DFT results

We ran r2SCAN on BaPdAl3 (Cmcm) and found that its stiffness coefficient c44 is 45.1 GPa, its stiffness coefficient c55 is 49.7 GPa and its stiffness coefficient c66 is 39.6 GPa. We ran HSE06 on Ag3Cu5 intermetallic (Cm, no. 8) (on the lattice of Ag3Al5) and found that its calculated bandgap energy is 0.0 eV. When cesium magnesium chloride (Cs4MgCl6) (R-3c, no. 167) is calculated with r2SCAN+rVV10 shifted to the HSE06 gap, the refractive index in the long-wavelength limit is 1.63, the ε_∞ is 2.65, the RI at 589 nm is 1.65, the static electronic birefringence is 0.010, the birefringence Δn at 589 nm is 0.010 and the Abbe number is 50. When Rb2CoFeSe4 (Fddd) is calculated with r2SCAN+rVV10, the net magnetization is 0.1 Bohr magnetons per atom. We ran r2SCAN+rVV10 on amorphous C:H (9 at.% H, 2.276 g/cc) (remark: a learned potential made the glass) and found that its Cahill-Pohl minimum thermal conductivity at 300 K is 1.8 W/m·K, its Cahill-Pohl lower limit to the thermal conductivity at high T is 3.6 W/m·K, its compressional wave velocity is 12.0 km/s and its transverse sound velocity is 6.96 km/s. When C22H24Cl2Cu2F2N4O12 (P-1) is calculated with r2SCAN+rVV10, the H–O nearest-neighbor distance is 0.98 angstrom, the H–C nearest-neighbor distance is 1.09 angstrom, the N–C nearest-neighbor distance is 1.28 angstrom, the C–O nearest-neighbor distance is 1.31 angstrom, the C–F nearest-neighbor distance is 1.36 angstrom and the first-neighbor distance r(C–C) is 1.38 angstrom. When MnFe2Co (F-43m) is calculated with r2SCAN, the net magnetization is 2.6 Bohr magnetons per atom. When lithium scandium neptunium sulfide (Li3Sc2NpS6) (C2/m, no. 12) is calculated with r2SCAN, the electron effective mass along [010] is 0.58 m_e, the electron effective mass at 9° from the normal to the bc plane is 0.60 m_e and the effective electron mass at 9° to the c direction is 0.85 m_e. We ran r2SCAN+U on cesium vanadium oxide (Cs2V2O5) (C2/m, no. 12) and found that its enthalpy of formation is -2.4 eV/atom. When the (112) surface plane of TiAl3-type Ga3Nb is calculated with r2SCAN, the workfunction is 4.3 eV. When rubidium lithium actinium chloride (RbLiAcCl5) (C2/c, no. 15) is calculated with r2SCAN+rVV10, the avg. Bader charge (Rb) is 0.88 e, the avg. Bader charge (Li) is 0.91 e, the avg. Bader charge (Ac) is 2.27 e and the avg. Bader charge (Cl) is -0.81 e. We ran r2SCAN+rVV10 on francium copper vanadium telluride (Fr2Cu2VTe4) (C222, no. 21) and found that its ω_p is 1.19 eV, its Fermi-surface rms average of v_F is 2.58 ×10⁵ m/s, its resistivity–mean free path product (ρλ) is 90.3 ×10⁻¹⁶ Ω m², its smallest principal plasma frequency is 0.36 eV, its maximum plasma energy ħω_p is 1.46 eV and its resistivity scaling figure of merit ρλ for the best axis is 60.8 ×10⁻¹⁶ Ω m². We ran r2SCAN on barium titanium nitride (Ba5Ti2N6) (P-1, no. 2) and found that its α_e is 2.05, its electron polaron binding energy is 94 meV, its electron-polaron mass m_pol is 1.6 m_e and its ⟨ħω_LO⟩ is 45 meV. We ran r2SCAN on Y3Ni2Ga7 (Cmmm) and found that its rigidity modulus is 55.8 GPa, its E is 140 GPa, its negative ratio of transverse to axial strain is 0.25, its calculated density is 6.61 g/cm³, its bulk modulus −V(∂P/∂V) is 93.8 GPa and its universal elastic anisotropy index is 0.16. We ran r2SCAN with HSE06 band edges on antisite Zn on the Al sublattice in gahnite (zinc aluminate) (remark: further charges may be stable) and found that its (1-/0) level relative to the valence band maximum is 1.88 eV and its (1-/0) level's depth below the conduction band minimum is 4.11 eV. When BaSr2Pd intermetallic (Pnna, no. 52) is calculated with r2SCAN, the V_zz(Ba) is -4.93 ×10²¹ V/m², the asymmetry parameter of the electric field gradient at Ba is 0.56, the absolute value of eQV_zz/h at the barium nucleus is 28.2 MHz, the highest nuclear quadrupole resonance frequency of barium is 14.8 MHz, the V_zz(Sr) is 3.60 ×10²¹ V/m² and the asymmetry parameter of the electric field gradient at Sr is 0.24.